r2SCAN+rVV10 gives the sodium lanthanum uranium telluride Na$_3$LaU$_2$Te$_6$ (No. 12) a unit cell volume of 800.4 Å³ and a number of atoms in the cell of 24.

r2SCAN+U predicts that V$_2$SiO$_4$ (No. 62) has a unit cell volume (Z = 4) of 309.7 Å³ and a volume per atom of 11.06 Å³.

GGA-PBEsol predicts that Cs2RhCl2Br4 (I4/mmm) has a unit cell volume (18 atoms) of 555.0 Å³.

GGA-PBEsol gives rocksalt CaS a unit cell volume (Z = 4) of 179.3 Å³ and a volume per atom of 22.41 Å³.

SevenNet-0 (machine-learned potential) gives the zinc oxide ZnO (No. 156) a unit cell volume of 124.1 Å³ and a number of atoms in the cell of 10.

r2SCAN meta-GGA predicts that the Hf-Zr-Sc-Nb compound Hf$_2$ZrScNb$_4$ (No. 8) has a unit cell volume (48 atoms) of 978.5 Å³ and a volume per atom of 20.38 Å³.

WC gives the manganese aluminum silicide MnAl$_6$Si$_2$ (No. 189) a unit cell volume (Z = 1) of 137.2 Å³.

r2SCAN+U gives Rb$_2$CuClF$_3$ (No. 41) a unit cell volume of 578.2 Å³ and a number of atoms in the cell of 28.